{"compound": "BaBON", "space_group": "R-3c", "method": "HSE06", "net magnetization [μB/atom]": 0.00}
{"compound": "CoIrNi2Cu8", "space_group": "I4/mmm", "method": "AM05", "net magnetization [μB/atom]": 0.19}
{"compound": "PtMnSe4", "space_group": "P2/m", "method": "r²SCAN+rVV10", "net magnetization [μB/atom]": 0.00}
{"compound": "PtCaSb", "space_group": "Pnma", "method": "r²SCAN+rVV10", "net magnetization [μB/atom]": 0.00}
{"compound": "Mg3Se2S", "space_group": "Cmc2_1", "method": "HSE06", "net magnetization [μB/atom]": 0.00}
{"compound": "orthorhombic Ba2SiO4", "space_group": "Pnma", "method": "r²SCAN+rVV10", "net magnetization [μB/atom]": 0.00}
{"compound": "ZrTi3Nb", "space_group": "C2/m", "method": "r2SCAN", "net magnetization [μB/atom]": 0.00}
{"compound": "Cr3Nb3N", "space_group": "Fd-3m", "method": "r2SCAN", "net magnetization [μB/atom]": 0.10}
{"compound": "CsCl-type ZnLu", "method": "r2SCAN", "net magnetization [μB/atom]": 0.00}
{"compound": "NiCoFe3", "system": "(11-20) surface slab, about 7 Å thick, with Mn for the outermost Fe", "method": "WC", "net magnetization [μB/atom]": 2.26}
{"compound": "SbN3Cl4", "space_group": "P2_1/c", "method": "r²SCAN+rVV10", "net magnetization [μB/atom]": 0.00}
{"compound": "Al3Fe4Si", "space_group": "I4/mmm", "method": "r2SCAN", "net magnetization [μB/atom]": 0.00}
{"compound": "Pt4Co3Mn", "space_group": "Pmma", "method": "r2SCAN", "net magnetization [μB/atom]": 1.39}
{"compound": "Cu3Na4CsF12", "space_group": "Im-3", "method": "r2SCAN", "net magnetization [μB/atom]": 0.10}
{"compound": "CuSnF6", "space_group": "P-1", "method": "PBEsol+D3(BJ)", "net magnetization [μB/atom]": 0.12}
{"compound": "AcVO4", "space_group": "P21/c", "method": "r²SCAN+rVV10", "net magnetization [μB/atom]": 0.00}
{"compound": "Mo12Zn11PbO48", "space_group": "C2", "method": "HSE06", "net magnetization [μB/atom]": 0.00}
{"compound": "CrSnF7", "space_group": "P21", "method": "r²SCAN+U+rVV10", "net magnetization [μB/atom]": 0.00}
{"compound": "TcMnBr6", "space_group": "P-31m", "method": "r²SCAN+U+rVV10", "net magnetization [μB/atom]": 0.00}
{"compound": "PuAgLi2Cl6", "space_group": "R3", "method": "r²SCAN+U", "net magnetization [μB/atom]": 0.50}
{"compound": "CuNi14Mg", "space_group": "Amm2", "method": "r2SCAN", "net magnetization [μB/atom]": 0.56}
{"compound": "ordered Cd0.5Hg0.5MnTe2", "space_group": "P3m1", "system": "on the lattice of CdHgZn2Te4", "method": "PBEsol+SOC", "net magnetization [μB/atom]": 1.24}
{"compound": "SrPt2O6", "space_group": "P-31m", "method": "r2SCAN", "net magnetization [μB/atom]": 0.00}
{"compound": "SnCr2Ag2S6", "space_group": "C2/m", "method": "r2SCAN", "net magnetization [μB/atom]": 0.55}
{"compound": "MnCoNiF6", "space_group": "P4_2nm", "method": "r²SCAN+U", "net magnetization [μB/atom]": 0.00}
{"compound": "UK2S4", "space_group": "I4/mmm", "method": "r2SCAN", "net magnetization [μB/atom]": 0.00}
{"compound": "U2Tl3NaS6", "space_group": "C2/m", "method": "r²SCAN+rVV10", "net magnetization [μB/atom]": 0.33}
{"compound": "Si6B7P7H36", "space_group": "R3m", "method": "r2SCAN", "net magnetization [μB/atom]": 0.00}
{"compound": "ScKSiO4", "space_group": "Pnma", "method": "r2SCAN", "net magnetization [μB/atom]": 0.00}
{"compound": "Ba2Co(PO4)2", "space_group": "P21/c", "method": "r²SCAN+U", "net magnetization [μB/atom]": 0.00}
{"compound": "Sc5Si2S3", "space_group": "Pmmn", "method": "r2SCAN", "net magnetization [μB/atom]": 0.00}
{"compound": "Co3GeTe4", "space_group": "I-42m", "system": "spins ferromagnetic", "method": "optPBE-vdW", "net magnetization [μB/atom]": 0.65}